First-principles data

[r²SCAN + spin-orbit coupling] SrLaTa2O3N3 in P1, holes: Seebeck coefficient at 300 K (doping 1e+18 per cm³) = 638 μV/K, Seebeck coefficient at 300 K (doping 1e+19 per cm³) = 440 μV/K, Seebeck coefficient at 300 K (doping 1e+20 per cm³) = 245 μV/K, Seebeck coefficient at 300 K (doping 1e+21 per cm³) = 75 μV/K
[HSE06 + spin-orbit coupling] tetragonal TiSrBaO₄ in #107, holes: Seebeck coefficient at 300 K (doping 1e+18 per cm³) = 706 μV/K, Seebeck coefficient at 300 K (doping 1e+19 per cm³) = 508 μV/K, Seebeck coefficient at 300 K (doping 1e+20 per cm³) = 315 μV/K, Seebeck coefficient at 300 K (doping 1e+21 per cm³) = 145 μV/K
[r²SCAN + spin-orbit coupling] SnTe2S6 in C2/m, electrons (remark: The undoped crystal's own electrons and holes change the coefficient by 10 μV/K or more up to 10¹⁹ per cm³ at 900 K, and the second set's often at heavier doping and lower temperature too. Those values hang on the gap, and on giving electrons and holes the same relaxation time. r2SCAN usually makes a gap too narrow. HSE06 gives these bands a gap of 1.13 eV): Seebeck coefficient at 300 K (doping 1e+18 per cm³) = -398 μV/K, Seebeck coefficient at 300 K (doping 1e+19 per cm³) = -213 μV/K, Seebeck coefficient at 300 K (doping 1e+20 per cm³) = -90 μV/K, Seebeck coefficient at 300 K (doping 1e+21 per cm³) = -39 μV/K
[r²SCAN + spin-orbit coupling] YTeO3(NO3) in Cmce, electrons (remark: The electrons are so heavy that they may hop rather than move in bands, which the calculation assumes): Seebeck coefficient at 300 K (doping 1e+18 per cm³) = -742 μV/K, Seebeck coefficient at 300 K (doping 1e+19 per cm³) = -544 μV/K, Seebeck coefficient at 300 K (doping 1e+20 per cm³) = -347 μV/K, Seebeck coefficient at 300 K (doping 1e+21 per cm³) = -156 μV/K
[HSE06 + spin-orbit coupling] monoclinic GaInZnTe₂Se₂ in #5, holes: Seebeck coefficient at 300 K (doping 1e+18 per cm³) = 382 μV/K, Seebeck coefficient at 300 K (doping 1e+19 per cm³) = 201 μV/K, Seebeck coefficient at 300 K (doping 1e+20 per cm³) = 81 μV/K, Seebeck coefficient at 300 K (doping 1e+21 per cm³) = 50 μV/K
[r²SCAN + spin-orbit coupling] monoclinic ZnCdSe₂ in #8, electrons: Seebeck coefficient at 300 K (doping 1e+18 per cm³) = -218 μV/K, Seebeck coefficient at 300 K (doping 1e+19 per cm³) = -74 μV/K
[r²SCAN + spin-orbit coupling] YNb3S6 in P63/mcm, holes (remark: The undoped crystal's own electrons and holes change the coefficient by 10 μV/K or more up to 10¹⁸ per cm³ at 600 K and up to 10¹⁹ at 900 K, and the second set's often at heavier doping and lower temperature too. Those values hang on the gap, and on giving electrons and holes the same relaxation time. r2SCAN usually makes a gap too narrow. HSE06 gives these bands a gap of 0.85 eV): Seebeck coefficient at 300 K (doping 1e+18 per cm³) = 406 μV/K, Seebeck coefficient at 300 K (doping 1e+19 per cm³) = 215 μV/K, Seebeck coefficient at 300 K (doping 1e+20 per cm³) = 75 μV/K, Seebeck coefficient at 300 K (doping 1e+21 per cm³) = 39 μV/K
[HSE06 + spin-orbit coupling] tetragonal Cd₂SeS in #122, holes: Seebeck coefficient at 300 K (doping 1e+18 per cm³) = 517 μV/K, Seebeck coefficient at 300 K (doping 1e+19 per cm³) = 323 μV/K, Seebeck coefficient at 300 K (doping 1e+20 per cm³) = 152 μV/K, Seebeck coefficient at 300 K (doping 1e+21 per cm³) = 58 μV/K